Co4Pd5Ni (P2/m) by PET-OMat-S (machine-learned potential) => conventional cell volume (Z = 1) 132.8 Å³, volume per atom 13.29 Å³
ZrGe2SiO8 (Immm) by LDA => conventional cell volume (48 atoms) 461.3 Å³, volume per atom 9.611 Å³
PdPt5B4 (C2) by r2SCAN => unit cell volume 245.2 Å³, number of atoms in the cell 20
LiTaO2 (P63/mmc) by r2SCAN => cell volume 75.97 Å³, number of formula units Z 2
TlBiS2 (R-3m) by LDA => unit cell volume (hexagonal axes) 305.1 Å³, number of atoms in the cell 12
In2B3N2Sb3 (Imm2) by HSE06 => unit cell volume (Z = 2) 355.1 Å³
Te11Cl2 (C2) by r²SCAN+D4 => unit cell volume 891.8 Å³, number of atoms in the cell 26, volume per atom 34.30 Å³
Nb2WMoSe8 (Imm2) by GFN1-xTB (tight binding) => cell volume V 444.7 Å³, number of atoms in the cell 24
In2AlGaS4 (C2) by r2SCAN => unit-cell volume (16 atoms) 395.9 Å³
SnCSi10 (C222) by GFN1-xTB (tight binding) => unit cell volume 485.8 Å³, number of formula units Z 2
KAgI2 (I-42d) by r²SCAN+rVV10 => unit cell volume 593.1 Å³, number of atoms in the cell 16
NiY2GeO6 (R-3) by PBEsol => unit cell volume (hexagonal axes) 323.3 Å³, number of formula units Z 3
Ca2Co2BSi (Immm) by LDA => volume of the unit cell (12 atoms) 202.8 Å³
Rb3NaLiI5 (Imm2) by r2SCAN => volume of the unit cell 808.5 Å³, number of formula units Z 2, volume per atom 40.43 Å³
TaNbP8 (P4/mmm) by PBEsol => volume of the conventional unit cell 163.1 Å³, number of formula units Z 1
Ca17MgGa18Se18S27 (P3m1) by vdW-DF-cx => unit cell volume (Z = 1) 1928 Å³
Ni4N (P-43m) by PBE => cell volume V 53.93 Å³, number of formula units Z 1
Mg3Cd2Zn3Se8 (Cmm2) by PET-OMat-S (machine-learned potential) => volume of the unit cell 843.1 Å³, number of formula units Z 2
MnPtAu2 (P4/mmm) by r2SCAN => unit-cell volume (Z = 1) 64.84 Å³
LaPt (Cmcm) by r2SCAN => volume of the unit cell 202.2 Å³, number of formula units Z 4
Ti4VFe3 (P4/mmm) by r2SCAN => cell volume (8 atoms) 107.6 Å³, volume per atom 13.45 Å³
TbLiS2 (R-3m) by PBEsol => conventional cell volume (hexagonal axes, Z = 3) 236.6 Å³
Fe3Ge2 (R-3m) by r2SCAN (remark: doubtful) => unit cell volume (hexagonal axes, 30 atoms) 412.5 Å³, volume per atom 13.75 Å³
PbCdSn2Se4 (P2/m) by PBEsol => unit cell volume 207.3 Å³, number of atoms in the cell 8, volume per atom 25.92 Å³
CaYSn6 (P4/mmm) by r2SCAN => cell volume 209.7 Å³, number of formula units Z 1
zinc blende ZnO by rigid-ion Morse (force field) => volume of the unit cell (8 atoms) 93.24 Å³, volume per atom 11.66 Å³
Y5TaN6 (C2/m) by PBEsol => conventional cell volume 319.9 Å³, number of formula units Z 2, volume per atom 13.33 Å³
KFeF6 (R-3) by PBEsol => cell volume (hexagonal axes) 332.7 Å³, number of formula units Z 3, volume per atom 13.86 Å³
CaZr2Ru2 (I4/mmm) by rev-vdW-DF2 => unit cell volume (Z = 2) 218.0 Å³
InNiO3 (P63/mmc) by PW91 => cell volume V 115.3 Å³, number of formula units Z 2
Cd4STeSe2 (Pm) by PET-OMat-S+D3(BJ) (machine-learned potential) => unit cell volume (8 atoms) 233.3 Å³
ScIr2Al (Fm-3m) by r2SCAN => conventional cell volume 238.4 Å³, number of atoms in the cell 16